formula, space group, case, measured, functional, remark, result
orthorhombic intermetallic RhPt2AlGa, Cmmm, "superlattice, 1/1 stacking", -, MGGAC, "doubtful: the k-mesh, or the interpolation on it, may be too coarse", electronic DOS in a window of about ±0.4 eV centered on the Fermi energy 0.259 states/eV per atom
Sr2Pt2In3Sn, Cm, -, -, r2SCAN meta-GGA, -, C46 0.4 GPa
monoclinic Sr2Pb2HoCu3O8, P2_1/c, -, -, r2SCAN meta-GGA, 4f levels left out; 4f moments left out, "band gap pressure coefficient -2.0 meV/GPa; calculated volume deformation potential of the band gap aV 0.21 eV; volume dependence of the magnetic moment, ∂ln m/∂ln V 0.28; modulus of hydrostatic compression 103 GPa"
trigonal rubidium zinc ruthenium bromide (RbZnRuBr6), P312, -, -, r2SCAN+rVV10, -, magnetic moment 0.11 μB/atom
monoclinic CdSbO2Cl, P2_1/m, -, -, SevenNet-0+D3(BJ) (machine-learned potential), -, bulk modulus K 55 GPa
Ba(IO3)2, C2/c, -, -, r2SCAN meta-GGA, -, electron mass 5° off the c-axis 0.50 m₀; electron effective mass m* along a direction tilted 5° from the reciprocal axis a* 1.4 m₀; b-axis electron effective mass 5.4 m₀
trigonal intermetallic Zr2Ni3CuGa2, P3m1, -, -, r2SCAN meta-GGA, -, C11 272 GPa; C12 119 GPa; C13 94.9 GPa; C33 265 GPa; C44 66.3 GPa; C14 1.8 GPa
Co(0001) on SiC(110) (zinc blende structure), -, -, "Co on SiC: work of adhesion = 1.696 J/m² (ceramic, 1803 K, liquid metal, hot-pressed SiC)", r2SCAN+rVV10, this method failed its lab check, interface separation energy 3.57 J/m²; work of adhesion (limited to the metal's work of cohesion) 3.57 J/m²; contact angle 66 degrees
glassy 88La2O3·12Al2O3, -, -, -, r2SCAN+rVV10, a learned potential made the glass; this method failed its lab check; its conductivities tend to be low, κAF at 600 K 0.785 W/mK
monoclinic magnesium scandium tungsten telluride (MgSc2WTe6), P2_1/m, -, -, r2SCAN+rVV10, -, ρ_calc 6.32 g/cc; energy relative to competing phases 148 meV/atom; cohesive energy 4.18 eV/atom; electronic DOS g(EF) 0.10 per eV per atom
hexagonal intermetallic HfZr, P-6m2, -, -, r2SCAN meta-GGA, -, number of electrons outside the atoms per formula unit 0.04
monoclinic K3GeSe3, C2/m, -, -, r2SCAN and r2SCAN+rVV10, -, electronic contribution to the dielectric constant 4.11; ionic dielectric constant 3.78; RI 2.03; birefringence δ 0.032; sub-bandgap reflectance 0.115; αel 26.2 Å³ per formula unit
trigonal rubidium lithium mercury fluoride (Rb3LiHg2F9), P-3m1, -, -, r2SCAN meta-GGA, -, ρλ product along the least favorable axis 308 ×10⁻¹⁶ Ω m²; current spin polarization -100 %
BaNbF7, P21/m, -, -, r2SCAN meta-GGA, -, energy above the hull (EAH) 8 meV/atom; cohesive energy 5.37 eV/atom; ρ_calc 4.61 g/cc
rhombohedral Ba3Al(BO3)3, R-3, "point defect V_Ba, at the chemical potential limit most favorable to the defect", -, r2SCAN with HSE06 band edges, -, defect formation energy E^f for a mid-gap Fermi level -0.03 eV
C5N4, R3c, -, -, rVV10, without LO-TO splitting, highest Γ-point phonon frequency 2284 cm-1
cubic tetranickel nitride, Pm-3m, "(001) biaxial strain, ε = +2.4%", -, DFT-LDA, -, electronic DOS in a window of about ±0.2 eV centered on the Fermi energy 1.696 states/eV per atom; electron spin polarization in an energy window around EF -50.61 %; largest single-site spin moment (m_max) 0.634 Bohr magnetons
hexagonal titanium palladium carbide (Ti3PdC2), P6_3/mmc, -, -, r2SCAN meta-GGA, -, occupation n_3d per Ti atom 2.8; EF-referenced center of mass of the occupied Ti 3d partial DOS -2.89 eV; occupation n_4d per Pd atom 9.3; EF-referenced center of mass of the occupied Pd 4d partial DOS -3.50 eV; occupation n_2p per C atom 3.4; EF-referenced center of mass of the occupied C 2p partial DOS -3.51 eV
monoclinic potassium mercury platinum oxide (K3Hg2PtO6), C2/m, -, -, r2SCAN meta-GGA, -, magnitude of the Pt spin magnetic moment with spin-orbit coupling 0.21 Bohr magnetons; net spin moment with SOC 0.81 μB per formula unit
rhombohedral intermetallic ScMnZn17, R3m, -, -, r2SCAN meta-GGA, -, Vzz at the Sc nucleus 0.68 ×10²¹ V/m²; Sc quadrupolar asymmetry parameter ηQ 0.00; absolute value of eQV_zz/h at the scandium nucleus 3.63 MHz; frequency of the uppermost Sc NQR line 0.777 MHz; Vzz at the Mn nucleus 2.55 ×10²¹ V/m²; Mn quadrupolar asymmetry parameter ηQ 0.00
rhombohedral intermetallic V4Mn3Al, R3m, -, -, r2SCAN meta-GGA, -, shear elastic modulus 83 GPa; E-modulus 197 GPa
SrMgAg5, I-4m2, -, -, r2SCAN meta-GGA, -, volume 20.7 A^3/atom
manganese(II) titanate-I, -, -, "ordered moment = 4.55 μB (trigonal, for Mn, 4.2 K)", vdW-DF-cx, -, spin magnetic moment μS on the manganese atom 3.86 Bohr magnetons
Y3PtSn3, C2/m, -, -, r2SCAN meta-GGA, -, density of states at the Fermi level 0.53 per eV per atom